With r2SCAN+U, we obtain for trigonal VNbPaO6 (P-31c) a conventional cell volume of 220.7 Å³, a number of atoms in the cell of 18 and a volume per atom of 12.26 Å³.

With DFT (PBEsol), we obtain for hexagonal Zn4MgO5 (P63mc) a cell volume (20 atoms) of 237.2 Å³.

With r2SCAN+rVV10, we obtain for monoclinic Cd2SbP2I (C2/c) a unit cell volume (24 atoms) of 649.4 Å³.

With DFT (PBEsol), we obtain for rhombohedral Sc3N2 (R-3m) a conventional cell volume (hexagonal axes, 15 atoms) of 208.9 Å³.

With DFT (PBEsol), we obtain for monoclinic Cd3Se3O10 (P21) a cell volume (32 atoms) of 458.9 Å³.

With r2SCAN+rVV10, we obtain for rhombohedral RhY2Te (R3m) a unit cell volume (hexagonal axes, Z = 3) of 314.6 Å³.

With r2SCAN meta-GGA, we obtain for orthorhombic V6SbP (Pmna) a cell volume V (16 atoms) of 215.7 Å³.

Calculations on LuPd3 (Pm-3m) with r2SCAN meta-GGA yield a cell volume of 66.68 Å³, a number of atoms in the cell of 4 and a volume per atom of 16.67 Å³.